DFT results

| formula | symmetry | functional | result |
|---|---|---|---|
| K3Ca2UTe6 | C2/m | r²SCAN+rVV10 | unit cell volume 858.0 Å³; number of atoms in the cell 24; volume per atom 35.75 Å³ |
| Mg<sub>6</sub>Ga<sub>3</sub>Si<sub>2</sub>Ge | C2, monoclinic | PET-OMAD-S (machine-learned potential) | unit cell volume (Z = 2) 460.4 Å³ |
| Zn2SSe | P-4m2 | DFT-PBEsol | unit cell volume 83.14 Å³; number of formula units Z 1 |
| BiTe | P-3m1 | r²SCAN+rVV10 | cell volume V (Z = 6) 419.2 Å³ |